Computed values

Crystal & Symmetry & Case & Theory & Remark & Result & experiment \\
\hline
C14H17NO3 & Cc & - & r2SCAN+rVV10 & - & NN H–O separation 1.00 Å; NN H–N separation 1.02 Å; NN C–H separation 1.08 Å; NN C–O separation 1.24 Å; C–C nearest-neighbor distance 1.39 Å & - \\
half-Heusler TaCoSn & F-43m & - & HSE & - & computed energy gap 1.53 eV & - \\
Zr4Pd2N & Fd-3m & - & r²SCAN & - & NN Zr–N separation 2.32 Å; NN Zr–Pd separation 2.76 Å & - \\
SnPAsO6 & P312 & - & r²SCAN & without LO-TO splitting & highest optical phonon frequency at Γ 794 cm^-1 & - \\
InGaSe2 & Fd-3m & - & LDA & doubtful: it includes the strain energy of another functional's geometry & configurational energy (P4/mmm ordering taken as zero) -1.105 meV atom⁻¹ & - \\
CoPt2Ni4 & R3m & (11-20) surface, 5.2-Å-thick slab & GGA-PBEsol & - & magnetization M 0.77 Bohr magnetons per atom & - \\
chalcopyrite-type BeSiP2 & - & - & ensemble Monte Carlo (on r2SCAN's valleys corrected by HSE06) & - & electron drift velocity at 100 kV/cm 1.40 10⁷ cm/s & - \\
Mg6PdZn5 & P2/m & - & r²SCAN & - & bare Drude plasma energy 6.79 eV; lowest principal unscreened plasma frequency 6.11 eV; lowest bulk plasmon energy 12.02 eV; Q_LSP (−ε′/ε″) at 633 nm 1.9; αs (opaque sample) 16 %; luminous transmittance T_lum for a 10 nm thin film 21 % & - \\
Rb2Ag4S3 & C2/m & interstitial H & HSE & further charges may be stable & (-/+) CTL above the VBM 0.83 eV; (-/+) CTL below the CBM 0.11 eV & - \\
AgS2 & Fmmm & ultrathin sheet, 1 monolayer & LDA & - & computed smallest valence-to-conduction band gap at the same k-point 0.741 eV & - \\
TiAu2 & I4/mmm & - & GGA-PBEsol & - & lattice parameter along the a axis 3.415 Å; unit-cell parameter c 8.459 Å & a = 3.419, c = 8.514 Å (C11b) \\
Ba6Sb3P & P21/c & - & r2SCAN+rVV10 & - & NN Ba–P separation 3.14 Å; NN Ba–Sb separation 3.36 Å & - \\
HgP2 & Pna21 & selenium atom occupying a phosphorus lattice site (SeP), on the 4a site, fractional coordinates 0.01, 0.73, 0.15 & r2SCAN with HSE06 band edges & - & zero-phonon transition energy for hole capture by the q = -1 defect 1.04 eV; lattice relaxation energy for hole capture by the -1 charge state 0.52 eV; average phonon energy for hole capture in charge state -1 16 meV; Huang–Rhys factor (lower bound) for hole capture in the -1 charge state 32.9; classical barrier for nonradiative hole capture in charge state -1 0.13 eV; emission peak energy for radiative hole capture in charge state -1 0.52 eV & - \\
YZrPt6 & P4/mmm & - & r²SCAN & - & Y 4d electron count per atom (filled states) 2.2; Y 4d-band center vs. EF (occupied states) -3.44 eV; Zr 4d electron count per atom (filled states) 2.9; Zr 4d-band center vs. EF (occupied states) -3.66 eV; Pt 5d electron count per atom (filled states) 9.0; Pt 5d-band center vs. EF (occupied states) -3.31 eV & - \\
ScNbZn6 & P4/mmm & - & r²SCAN & - & electric field gradient Vzz at Sc 0.60 ×10²¹ V/m²; Sc-site field-gradient asymmetry parameter 0.00; magnitude of e²qQ/h at the Sc site 3.17 MHz; position of the highest-frequency peak in the scandium NQR spectrum 0.679 MHz; electric field gradient Vzz at Nb -3.10 ×10²¹ V/m²; Nb-site field-gradient asymmetry parameter 0.00 & - \\
Zr3RhN & Cmcm & - & r²SCAN & - & resistivity–mean free path product along the worst axis 24.9 ×10⁻¹⁶ Ω m² & - \\
La7In & Fm-3m & neutral missing lanthanum atom (VLa) (next to 2 In and 10 La), La-rich case, periodic cell with 32 atoms & r2SCAN+SOC & - & energy of formation 1.35 eV & - \\
Ba2ScTiO6 & Fm-3m & - & vdW-DF-cx & - & magnetization M 0.01 Bohr magnetons per atom & - \\
BaZnSi3O8 & P-1 & at T = 300 K & r²SCAN & - & frequency at 50% cumulative lattice thermal conductivity 43 cm^-1; frequency at 90% cumulative lattice thermal conductivity 265 cm^-1 & - \\
Pnma ScAlO3(100) on Fm-3m PbS(110), fit 2 & - & - & r2SCAN+rVV10 & - & work of interfacial separation 0.729 J m⁻²; minimum interfacial distance 2.37 Å; interfacial dipole 0.199 eV & - \\
BeHg2Te3 & Cmc21 & - & optPBE-vdW & doubtful: the gap is so narrow that the bands may be inverted & harmonic mean of the directional hole effective masses 0.078 m0 & - \\
PdAuAl & P-62m & - & r²SCAN & - & NN Pd–Al separation 2.55 Å; NN Au–Al separation 2.67 Å & - \\
Ba8Zn & Fmmm & - & r²SCAN & - & energy above the ground-state hull 83 meV atom⁻¹; E_coh 1.94 eV/atom; crystallographic density Dx 3.58 g/cc & - \\
CaMg2BN3 & I4/mmm & - & r²SCAN & - & Voigt–Reuss–Hill shear modulus 44.29 GPa; Hill-averaged Young's modulus 116.7 GPa; elastic modulus C11 159.6 GPa; elastic modulus C12 99.61 GPa; elastic modulus C13 67.64 GPa & - \\
La2Ti3O9 & P-1 & - & r²SCAN & - & La 5d electron count per atom (filled states) 1.1; occupied La 5d band center relative to the valence band maximum -2.29 eV; La 4f electron count per atom (filled states) 0.2; occupied La 4f band center relative to the valence band maximum -1.30 eV; Ti 3d electron count per atom (filled states) 2.0; occupied Ti 3d band center relative to the valence band maximum -2.76 eV & - \\
GaBNP & P3m1 & P = 2 GPa & AM05 & - & computed energy gap 0.50 eV & - \\
a-Hf0.3333O0.6667 & - & chlorine atom occupying an oxygen site (ClO), site-averaged, electron reservoir at the VBM and atomic reservoirs of Cl2 and O2 molecules & HSE & this method failed its lab check; a learned potential made the glass; the carrier often lies away from the defect & formation energy in charge state 0 4.52 eV; formation energy in charge state -1 9.19 eV & - \\
Sr2ZnGa3Ge4 & P-4m2 & - & r²SCAN & - & NN Ga–Ge separation 2.51 Å; NN Zn–Ge separation 2.64 Å; NN Sr–Zn separation 3.39 Å & - \\
BaSr2Mg2 & P4/mbm & - & r²SCAN & - & Im ε_inter at ħω = 3 eV 5.9; Im ε_inter at ħω = 5 eV 1.8 & - \\
InAlS2 & I-42d & - & GGA-PBEsol & - & harmonic mean of the directional hole effective masses 0.456 m0 & - \\
PmBN2 & R-3c & - & r²SCAN & - & effective mass of conduction electrons within the a–b plane 0.77 m0; effective electron mass in the c direction 0.55 m0 & - \\
TiNb3C4 & Cmmm & - & r²SCAN & - & NN Ti–C separation 2.20 Å; NN Nb–C separation 2.22 Å & - \\